Computed values

We ran r²SCAN on RbGd2CuSe4 in Cmcm and found that its cell volume V (32 atoms) is 862.1 Å³.
We ran r2SCAN+rVV10 on Li<sub>12</sub>RhZn<sub>6</sub> in R-3 and found that its unit cell volume (hexagonal axes) is 919.4 Å³, its number of formula units Z is 3 and its volume per atom is 16.13 Å³.
We ran r²SCAN on HfZr<sub>2</sub>AlN in Cmcm and found that its volume of the conventional unit cell is 344.4 Å³ and its number of formula units Z is 4.
When Sr<sub>3</sub>N in P6<sub>3</sub>/mcm is calculated with r2SCAN+rVV10, the cell volume V (8 atoms) is 296.1 Å³.
We ran r²SCAN on Eu3PbO in Pm-3m and found that its conventional cell volume is 126.6 Å³ and its number of formula units Z is 1.
When lutetium disilicate in C2/m is calculated with mBEEF, the cell volume V (Z = 2) is 277.1 Å³.
When Ga<sub>2</sub>AlN<sub>3</sub> in P3m1 is calculated with PET-OMAD-S (machine-learned potential), the volume of the conventional unit cell is 66.51 Å³ and the number of atoms in the cell is 6.
When Ir<sub>2</sub>Al<sub>9</sub> in P2<sub>1</sub>/c is calculated with SevenNet-0 (machine-learned potential), the cell volume is 360.7 Å³ and the number of formula units Z is 2.